Computed values

Task: estimate the DFT (r2SCAN) result for LaPt4Si4Y (space group No. 65).
Answer: cell volume (Z = 2) 363.7 Å³

Q: What does PET-MAD-S 1.6 (machine-learned potential) give for zinc-blende hafnium carbide?
A: The cell volume is 126.8 Å³ and the number of atoms in the cell is 8.

Q: What does DFT (PBEsol) give for lutetium phosphate (LuPO4) (space group No. 125)?
A: The unit-cell volume (Z = 2) is 124.0 Å³.

Q: What does MACE-MPA-0 (machine-learned potential) give for GaIn2O6Sc (space group No. 146)?
A: The volume of the conventional unit cell (hexagonal axes) is 360.6 Å³, the number of atoms in the cell is 30 and the volume per atom is 12.02 Å³.

Q: What does r2SCAN+rVV10 give for AsBiSe (space group No. 12)?
A: The conventional cell volume is 330.4 Å³, the number of formula units Z is 4 and the volume per atom is 27.53 Å³.

Q: What does DFT (r2SCAN) give for Au3Sn3Sr (space group No. 59)?
A: The unit cell volume (14 atoms) is 338.0 Å³ and the volume per atom is 24.14 Å³.

Q: What does DFT (r2SCAN) give for N7Ti6 (space group No. 148)?
A: The conventional cell volume (hexagonal axes) is 388.0 Å³, the number of atoms in the cell is 39 and the volume per atom is 9.950 Å³.

Task: estimate the DFT (PBEsol) result for BaYAgTe3 (space group Cmcm).
Answer: unit-cell volume 742.4 Å³ and number of atoms in the cell 24

Task: estimate the hybrid DFT (HSE06) result for InKS (space group No. 11).
Answer: volume of the conventional unit cell (6 atoms) 187.6 Å³

Task: estimate the DFT-LDA result for C3N3Nb4Zr2 (space group No. 156).
Answer: cell volume 133.7 Å³, number of atoms in the cell 12 and volume per atom 11.14 Å³

Q: What does SevenNet-0 (machine-learned potential) give for As3GaIn2 (space group No. 9)?
A: The unit-cell volume is 661.9 Å³ and the number of formula units Z is 4.

Q: What does r2SCAN+rVV10 give for K2TaBr6 (space group P21/c)?
A: The cell volume V (Z = 2) is 560.5 Å³.

Task: estimate the rigid-ion Morse (force field) result for ZrTi3O8 (space group C222).
Answer: unit cell volume (24 atoms) 291.5 Å³

Task: estimate the BEEF-vdW result for AcKSeTe (space group No. 160).
Answer: unit cell volume (hexagonal axes) 468.9 Å³ and number of atoms in the cell 12

Q: What does SevenNet-l3i5 (machine-learned potential) give for ordered Sn0.5625Si0.4375 (space group No. 156)?
A: The cell volume V (16 atoms) is 459.2 Å³.

Q: What does MS0 give for NTi2Zn (space group No. 194)?
A: The unit cell volume (Z = 2) is 104.0 Å³.

Task: estimate the MACE-MPA-0 (machine-learned potential) result for tetragonal RuTa.
Answer: unit cell volume 32.06 Å³, number of atoms in the cell 2 and volume per atom 16.03 Å³

Q: What does PET-OMat-S (machine-learned potential) give for CoIrRuW (space group No. 47)?
A: The cell volume is 54.57 Å³ and the number of formula units Z is 1.

Task: estimate the r2SCAN+rVV10 result for AuLa3N (space group No. 63).
Answer: unit-cell volume (Z = 4) 510.6 Å³

Task: estimate the r2SCAN+D3(BJ)+SOC result for titanium monosilicide (TiSi) (space group No. 63).
Answer: unit-cell volume 115.8 Å³, number of atoms in the cell 8 and volume per atom 14.48 Å³

Q: What does PET-MAD-S 1.6 (machine-learned potential) give for GeSi3Te4Ti2Zr2 (space group No. 6) (remark: doubtful: it relaxed to a cell whose proportions differ from the given one's by over 8%)?
A: The cell volume V (24 atoms) is 529.2 Å³.

Task: estimate the PET-OMat-S (machine-learned potential) result for InGa5Sb4As2 (space group P1).
Answer: unit cell volume 346.0 Å³ and number of formula units Z 1

Task: estimate the DFT (r2SCAN) result for LiOsO3 (space group R-3c).
Answer: conventional cell volume (hexagonal axes, 30 atoms) 296.1 Å³ and volume per atom 9.870 Å³

Task: estimate the r2SCAN+rVV10 result for Ba3F4Sb2Te4 (space group No. 156).
Answer: unit cell volume 367.4 Å³, number of atoms in the cell 13 and volume per atom 28.26 Å³